DFT results

Task: estimate the PBEsol with Hubbard-I f levels result for U2CN (R-3m).
Answer: theoretical Hubbard-I band gap, where it vanishes or is determined by a 4f level 0.0 eV

Task: estimate the PBEsol with Hubbard-I f levels result for Sr2YbSbO6 (P21/c).
Answer: theoretical Hubbard-I band gap, where it vanishes or is determined by a 4f level 4.1 eV